Compound	Space group	Functional	Remark	Linear thermal expansion coefficient parallel to the c axis at 300 K [×10⁻⁶ K⁻¹]
tetragonal barium calcium tungstate (Ba2CaWO6)	I4/m, no. 87	r2SCAN	doubtful: two programs disagree under PBEsol	-1.734